Simulation summary

At the BLYP level, In₂CoSn (P6₃/mmc) shows a net spin moment of 0.15 μ_B/atom.